Q: What does r²SCAN give for CuGa<sub>4</sub>Ru<sub>3</sub> [Pmmm]?
A: The unscreened plasma energy of free electrons is 4.30 eV, the least unscreened plasma energy over polarisations is 3.52 eV, the lowest plasmon is 19.44 eV, the sunlight absorbed by an opaque piece is 47 %, the daylight through a 10 nm film is 25 % and the width of hyperbolic range is 0.00 eV.

Q: What does r²SCAN with HSE06 band edges give for interstitial K in monoclinic hafnium oxide [P2<sub>1</sub>/c] (remark: further charges may be stable)?
A: The unpaired electrons (charge +1) is 0.00 and the unpaired electrons (charge 0) is 1.

Task: estimate the r²SCAN result for cadmium metaarsenate [P-31m].
Answer: net magnetic moment 0.0 μB/atom

Q: What does r²SCAN + SOC give for hole carriers in BaGa<sub>2</sub>Se<sub>4</sub> [Cccm]?
A: The highest power factor over relaxation time (300 K) is 8.8 ×10¹⁰ W/(m K² s), the highest power factor over relaxation time (600 K) is 23 ×10¹⁰ W/(m K² s) and the highest power factor over relaxation time (900 K) is 31 ×10¹⁰ W/(m K² s).

Q: What does r²SCAN give for Y2ZnSi2 [P4/mbm]?
A: The absorption of a small sphere in water (400 to 700 nm) is 12 μm²/μm³ and the absorption of a small sphere in water (700 to 1350 nm) is 5.7 μm²/μm³.

Q: What does r²SCAN+rVV10 give for LaRu2B2 [Fddd]?
A: The shear modulus is 59 GPa and the Young's modulus is 160 GPa.

Task: estimate the r²SCAN result for AlPt<sub>2</sub>SiY [P4/nmm].
Answer: resistivity times mean free path along worst axis 21.1 ×10⁻¹⁶ Ω m²

Q: What does r²SCAN+rVV10 give for Bi<sub>5</sub>La<sub>3</sub>Ti [P6<sub>3</sub>/mcm]?
A: The band centre from the Fermi level (filled shells, Bi 6s) is -10.89 eV, the electrons per atom (filled shells, Bi 6p) is 3.5 and the band centre from the Fermi level (filled shells, Bi 6p) is -2.47 eV.

Q: What does r²SCAN give for Zr3RhPd2Zn3 [P-62m]?
A: The bulk modulus is 141 GPa.

Q: What does PBEsol give for AlCoRu [Cmcm]?
A: The net magnetic moment is 0.6 μB/atom.

Task: estimate the r²SCAN result for EuO<sub>2</sub>S<sub>2</sub>SrZn<sub>2</sub> [P3m1].
Answer: net magnetic moment 0.9 μB/atom

Task: estimate the r²SCAN result for a random alloy of LuNb0.1Ta0.9O4 [C2/c].
Answer: mean nearest neighbour distances (Nb–O) 1.89 Å and mean nearest neighbour distances (Ta–O) 1.90 Å